Calculations on Cd1 Cu1 In1 S3 [Cm, monoclinic] with hybrid DFT (HSE06) yield a m_e* of 0.14 mₑ.

Calculations on Cl6 In1 Li1 Mg1 [P-31c, trigonal] with DFT (r2SCAN) yield a m_e* of 0.98 mₑ.

With HSE06+D3(BJ), we obtain for C4H6Te2 [Fdd2, orthorhombic] (remark: doubtful) a m_e* of 1.80 mₑ.

Calculations on InAl4N5 [Imm2] with DFT-PBEsol yield a m_e* of 0.28 mₑ.

Calculations on AcNiRuO6 [P312] with r2SCAN+U yield a m_e* of 13.00 mₑ.

Calculations on Br2 Np1 Te2 [C2/m, monoclinic] with r2SCAN+rVV10 yield a m_e* of 0.99 mₑ.

With r2SCAN+rVV10, we obtain for Rb3Ca2USe6 [C2/m] a m_e* of 7.00 mₑ.

Calculations on Au1 O6 Sr1 Te1 [C2, monoclinic] with DFT (r2SCAN) yield a m_e* of 11.00 mₑ.

Calculations on Ba3P2S8 [R-3m] with HLE16 yield a m_e* of 0.48 mₑ.

Calculations on Br2 Cl1 Cs1 Sr1 [P4/mmm, tetragonal] with r2SCAN+rVV10 yield a m_e* of 0.39 mₑ.

With DFT (r2SCAN), we obtain for Ag1 Cs4 Li3 Te8 Ti2 [C2, monoclinic] (-2% biaxial strain in the (001) plane) a m_e* of 1.69 mₑ.

With DFT (r2SCAN), we obtain for F2 Li1 O2 V1 [P2_1/c, monoclinic] a m_e* of 4.10 mₑ.